Computed values

With HSE06, we obtain for Th3P4 [I-43d] a M_tot of 0.00 μB per formula unit. With LDA+U, we obtain for LiAu2Gd [Fm-3m] (remark: another spin order may be lower) a M_tot of 7.41 μB per formula unit. Calculations on spinel Al2CdS4 [Fd-3m] with r2SCAN yield a M_tot of 0.00 μB per formula unit. With r2SCAN+D4, we obtain for Ge2AsP [Pnma] a M_tot of 0.00 μB per formula unit. Calculations on FeBi6O12 [R-3] with HSE06 (remark: another spin order may be lower) yield a M_tot of 3.99 μB per formula unit. With r2SCAN+U, we obtain for FeMnCuO4 [Imma] a M_tot of 2.00 μB per formula unit. Calculations on TaAu2LiS4 [P2/m] with HSE06+D3 yield a M_tot of 0.00 μB per formula unit. With r2SCAN, we obtain for AlLi2K3Ge2S8 [P1] a M_tot of 0.00 μB per formula unit. Calculations on Au3Tl2Se2Br [C2/m] with r2SCAN+rVV10 yield a M_tot of 0.00 μB per formula unit. With r2SCAN, we obtain for ZnMoO4 [P3121] a M_tot of 0.00 μB per formula unit. With PBE, we obtain for ZrFe2SrO6 [R32] a M_tot of 0.00 μB per formula unit. With r2SCAN, we obtain for SmInO3 [P63cm] (remark: 4f moments left out) a M_tot of 0.00 μB per formula unit.